- La3In2Ga3O12 in Ia-3d: r²SCAN shear modulus G 65 GPa, elastic modulus 171 GPa
- Sc2WO6 in P42/mnm: r²SCAN shear modulus G 94 GPa, elastic modulus 244 GPa
- monoclinic AlPt3Fe in C2/c, monoclinic: r²SCAN shear modulus G 71.4 GPa, elastic modulus 193 GPa, Poisson's ratio 0.35, crystallographic density D_x 15.3 g/cm3, bulk modulus under hydrostatic loading 215 GPa, universal elastic anisotropy index 1.1
- rhombohedral Ir8La3Ca in R3m, rhombohedral: r²SCAN shear modulus G 59.1 GPa, elastic modulus 160 GPa, Poisson's ratio 0.36, crystallographic density D_x 14.7 g/cm3, bulk modulus under hydrostatic loading 184 GPa, universal elastic anisotropy index 0.21
- triclinic W12Sc5Li3Si16 in P1, triclinic: PBEsol shear modulus G 104 GPa, elastic modulus 262 GPa
- cubic Ir6Mn2B in Fm-3m, cubic: r²SCAN shear modulus G 126 GPa, elastic modulus 327 GPa, Poisson's ratio 0.30, crystallographic density D_x 17.3 g/cm3, bulk modulus under hydrostatic loading 270 GPa, universal elastic anisotropy index 0.00
- tetragonal Ga4AuY5 in P4/mmm, tetragonal: r²SCAN shear modulus G 35.0 GPa, elastic modulus 90.6 GPa, Poisson's ratio 0.30, crystallographic density D_x 6.70 g/cm3, bulk modulus under hydrostatic loading 73.8 GPa, universal elastic anisotropy index 0.90
- tetragonal In23OsSc8 in P4/mmm, tetragonal: r²SCAN shear modulus G 31 GPa, elastic modulus 81 GPa